La2Cu4Al5 (space group Fmmm) by r2SCAN -> energy above hull 79 meV/atom, cohesive energy 4.15 eV/atom, states at Fermi level 0.34 per eV per atom, unenhanced Sommerfeld coefficient 8.9 mJ/(mol K²), density 5.42 g/cm³
CaY2Al (space group Immm) by r2SCAN -> energy above hull 113 meV/atom, cohesive energy 3.62 eV/atom, states at Fermi level 0.57 per eV per atom, unenhanced Sommerfeld coefficient 5.40 mJ/(mol K²), density 3.40 g/cm³
La₇GeN₅ (space group Cmcm) by r2SCAN -> energy above hull 8 meV/atom, cohesive energy 5.61 eV/atom, states at Fermi level 0.31 per eV per atom, unenhanced Sommerfeld coefficient 9.6 mJ/(mol K²), density 6.75 g/cm³
Rh2PtSb (space group Immm) by r2SCAN -> energy above hull 89 meV/atom, cohesive energy 4.98 eV/atom, states at Fermi level 1.09 per eV per atom, unenhanced Sommerfeld coefficient 10.24 mJ/(mol K²), density 13.86 g/cm³, formation energy with spin-orbit coupling -0.187 eV/atom
CeNi4Si (space group Cmmm) by r2SCAN -> energy above hull 0.0 meV/atom, cohesive energy 5.10 eV/atom, states at Fermi level 0.79 per eV per atom, unenhanced Sommerfeld coefficient 11.22 mJ/(mol K²), density 8.25 g/cm³
Ta₂MoGa (space group P4/mmm) by r2SCAN -> energy above hull 92 meV/atom, cohesive energy 6.30 eV/atom, states at Fermi level 0.62 per eV per atom, unenhanced Sommerfeld coefficient 5.84 mJ/(mol K²), density 13.25 g/cm³, formation energy with spin-orbit coupling -0.213 eV/atom
VTe₄ (space group P4/nbm) by r²SCAN+rVV10 -> energy above hull 112 meV/atom, cohesive energy 3.21 eV/atom, states at Fermi level 0.20 per eV per atom, unenhanced Sommerfeld coefficient 2.35 mJ/(mol K²), density 6.57 g/cm³, formation energy with spin-orbit coupling -0.213 eV/atom
Ca₂ScPt₄Al₃ (space group P4̄m2) by r2SCAN -> energy above hull 54 meV/atom, cohesive energy 5.26 eV/atom, states at Fermi level 0.55 per eV per atom, unenhanced Sommerfeld coefficient 12.9 mJ/(mol K²), density 8.42 g/cm³, formation energy with spin-orbit coupling -1.074 eV/atom
Sc₄IrCu₂Al (space group R3̄m) by r2SCAN -> energy above hull 14 meV/atom, cohesive energy 4.90 eV/atom, states at Fermi level 0.56 per eV per atom, unenhanced Sommerfeld coefficient 10.56 mJ/(mol K²), density 6.22 g/cm³, formation energy with spin-orbit coupling -0.567 eV/atom
Ba2CaLa (space group P4mm) by r2SCAN -> energy above hull 82 meV/atom, cohesive energy 2.44 eV/atom, states at Fermi level 0.40 per eV per atom, unenhanced Sommerfeld coefficient 3.80 mJ/(mol K²), density 3.56 g/cm³
YRhIr₂B₂ (space group Cmmm) by r2SCAN -> energy above hull 18 meV/atom, cohesive energy 6.80 eV/atom, states at Fermi level 0.32 per eV per atom, unenhanced Sommerfeld coefficient 4.56 mJ/(mol K²), density 12.47 g/cm³, formation energy with spin-orbit coupling -0.757 eV/atom
CrZn₅ (space group Cmmm) by r2SCAN -> energy above hull 53 meV/atom, cohesive energy 1.81 eV/atom, states at Fermi level 0.32 per eV per atom, unenhanced Sommerfeld coefficient 4.50 mJ/(mol K²), density 7.40 g/cm³
Sr₄Al₅ (space group P6₃/mmc) by r2SCAN -> energy above hull 0.0 meV/atom, cohesive energy 3.08 eV/atom, states at Fermi level 0.50 per eV per atom, unenhanced Sommerfeld coefficient 10.62 mJ/(mol K²), density 3.12 g/cm³
YMgNi (space group Pmma) by r2SCAN -> energy above hull 23 meV/atom, cohesive energy 3.76 eV/atom, states at Fermi level 0.67 per eV per atom, unenhanced Sommerfeld coefficient 4.74 mJ/(mol K²), density 4.66 g/cm³
Ba₄SbIBr₂ (space group P2/m) by r²SCAN+rVV10 -> energy above hull 29 meV/atom, cohesive energy 3.79 eV/atom, states at Fermi level 0.45 per eV per atom, unenhanced Sommerfeld coefficient 8.56 mJ/(mol K²), density 5.06 g/cm³, formation energy with spin-orbit coupling -1.767 eV/atom
TaPdPt₆ (space group P4/mmm) by r2SCAN -> energy above hull 0.0 meV/atom, cohesive energy 6.24 eV/atom, states at Fermi level 0.90 per eV per atom, unenhanced Sommerfeld coefficient 16.96 mJ/(mol K²), density 19.69 g/cm³, formation energy with spin-orbit coupling -0.452 eV/atom
Sc₂ZrCo₄Ge₄ (space group Immm) by r2SCAN -> energy above hull 20 meV/atom, cohesive energy 4.95 eV/atom, states at Fermi level 0.53 per eV per atom, unenhanced Sommerfeld coefficient 13.9 mJ/(mol K²), density 7.09 g/cm³
LaInSn₆ (space group P4/mmm) by r2SCAN -> energy above hull 140 meV/atom, cohesive energy 3.39 eV/atom, states at Fermi level 0.42 per eV per atom, unenhanced Sommerfeld coefficient 7.92 mJ/(mol K²), density 7.31 g/cm³, formation energy with spin-orbit coupling -0.157 eV/atom
DyGa (space group Cmcm) by r2SCAN -> energy above hull 0.0 meV/atom, states at Fermi level 0.55 per eV per atom, unenhanced Sommerfeld coefficient 2.60 mJ/(mol K²), density 8.16 g/cm³, net moment without 4f moments 0.24 μB per formula unit
Hf₂Cu₂Sn (space group P4/mbm) by r2SCAN -> energy above hull 0.0 meV/atom, cohesive energy 5.07 eV/atom, states at Fermi level 0.30 per eV per atom, unenhanced Sommerfeld coefficient 3.55 mJ/(mol K²), density 11.4 g/cm³, formation energy with spin-orbit coupling -0.314 eV/atom
Ti₃Rh₂Zn₃ (space group P6̄2m) by r2SCAN -> energy above hull 80 meV/atom, cohesive energy 4.16 eV/atom, states at Fermi level 0.59 per eV per atom, unenhanced Sommerfeld coefficient 11.04 mJ/(mol K²), density 7.35 g/cm³
Y2MgZn7 (space group P-4m2) by r2SCAN -> energy above hull 32 meV/atom, cohesive energy 2.35 eV/atom, states at Fermi level 0.53 per eV per atom, unenhanced Sommerfeld coefficient 12.4 mJ/(mol K²), density 5.95 g/cm³
Mg₄In₅Al (space group P4/mmm) by r2SCAN -> energy above hull 45 meV/atom, cohesive energy 2.31 eV/atom, states at Fermi level 0.38 per eV per atom, unenhanced Sommerfeld coefficient 9.0 mJ/(mol K²), density 5.18 g/cm³
NiIrP (space group F4̄3m) by r2SCAN -> energy above hull 0.0 meV/atom, cohesive energy 5.57 eV/atom, states at Fermi level 0.50 per eV per atom, unenhanced Sommerfeld coefficient 3.54 mJ/(mol K²), density 11.97 g/cm³, formation energy with spin-orbit coupling -0.507 eV/atom
NiRu₂ (space group C2/c) by r2SCAN -> energy above hull 68 meV/atom, cohesive energy 5.68 eV/atom, states at Fermi level 1.01 per eV per atom, unenhanced Sommerfeld coefficient 7.11 mJ/(mol K²), density 11.51 g/cm³
V₃CrCo₁₂ (space group P4/mmm) by r2SCAN -> energy above hull 79 meV/atom, cohesive energy 4.62 eV/atom, states at Fermi level 0.70 per eV per atom, unenhanced Sommerfeld coefficient 26.2 mJ/(mol K²), density 8.70 g/cm³
Sr₃Pd₃In₈ (space group Immm) by r2SCAN -> energy above hull 43 meV/atom, cohesive energy 3.23 eV/atom, states at Fermi level 0.32 per eV per atom, unenhanced Sommerfeld coefficient 10.6 mJ/(mol K²), density 7.07 g/cm³
Ti₅FeRh₆ (space group Immm) by r2SCAN -> energy above hull 12 meV/atom, cohesive energy 5.82 eV/atom, states at Fermi level 0.58 per eV per atom, unenhanced Sommerfeld coefficient 16.4 mJ/(mol K²), density 8.75 g/cm³
Ti₁₂AuGa₃ (space group Pmmm) by r2SCAN -> energy above hull 0.0 meV/atom, cohesive energy 4.62 eV/atom, states at Fermi level 0.65 per eV per atom, unenhanced Sommerfeld coefficient 24.3 mJ/(mol K²), density 6.26 g/cm³, formation energy with spin-orbit coupling -0.368 eV/atom
Ce₂Rh₃Sn₅ (space group Cmc2₁) by r2SCAN -> energy above hull 0.0 meV/atom, cohesive energy 4.82 eV/atom, states at Fermi level 0.88 per eV per atom, unenhanced Sommerfeld coefficient 20.6 mJ/(mol K²), density 9.02 g/cm³, formation energy with spin-orbit coupling -0.758 eV/atom
CoAu₃Sn₆ (space group P2₁/c) by r2SCAN -> energy above hull 66 meV/atom, cohesive energy 3.48 eV/atom, states at Fermi level 0.41 per eV per atom, unenhanced Sommerfeld coefficient 9.6 mJ/(mol K²), density 10.11 g/cm³, formation energy with spin-orbit coupling -0.025 eV/atom
Ba₄RhIn (space group C2/c) by r2SCAN -> energy above hull 25 meV/atom, cohesive energy 2.98 eV/atom, states at Fermi level 0.50 per eV per atom, unenhanced Sommerfeld coefficient 7.08 mJ/(mol K²), density 5.30 g/cm³